TiPN₃ (space group C2/m, #12) by r2SCAN -> volume 9.8 Å³/atom
ordered RhIn₀.₅Al₀.₅ (space group P4/mmm, #123) by r2SCAN -> net magnetic moment 0.00 μB/atom